Computed values

compound & symmetry & functional & remark & result \\
\hline
barium nickel chloride (BaNiCl$_{6}$) & R-3m & r²SCAN+rVV10 & - & conventional cell volume (hexagonal axes, 24 atoms) 567.7 Å³ \\
Sc4In4AlGaN10 & Pm & r²SCAN & - & unit cell volume (20 atoms) 227.5 Å³ \\
Ca$_{3}$SiO$_{5}$ & I4/mcm & SevenNet-0 (machine-learned potential) & - & unit cell volume 454.8 Å³; number of atoms in the cell 36 \\
Li$_{2}$SrGeSe$_{4}$ & I-42m & GGA-PBEsol & - & unit cell volume 377.2 Å³; number of formula units Z 2; volume per atom 23.57 Å³ \\
Y-Ru-Ni compound Y$_{3}$Ru$_{2}$Ni & P4/mmm & r²SCAN & - & unit cell volume 116.4 Å³; number of atoms in the cell 6 \\
Y-Cu-Au compound Y$_{2}$CuAu & Fm-3m & vdW-DF-C09 & - & volume of the conventional unit cell 338.5 Å³; number of formula units Z 4 \\
LaSc(BO$_{3}$)$_{2}$ & R-3 & HSE & - & unit cell volume (hexagonal axes) 354.0 Å³; number of atoms in the cell 30 \\
Cu$_{2}$SnS$_{2}$Se & Cmc2$_{1}$ & GGA-PBEsol & - & unit cell volume (Z = 4) 492.7 Å³ \\
HfOS & P2$_{1}$3 & rev-vdW-DF2 & - & unit-cell volume (Z = 4) 183.0 Å³ \\
Ag-Al compound Ag$_{2}$Al$_{3}$ & P-3m1 & EAM (force field) & - & unit-cell volume (5 atoms) 96.56 Å³ \\
Mg$_{4}$Cd$_{3}$Hg$_{3}$S$_{2}$Se$_{8}$ & Pm & GGA-PBEsol & - & unit-cell volume 537.3 Å³; number of formula units Z 1 \\
manganese zinc oxide (MnZn$_{5}$O$_{6}$) & Cm & rigid-ion Morse (force field) & not the ground state & unit cell volume (24 atoms) 287.1 Å³ \\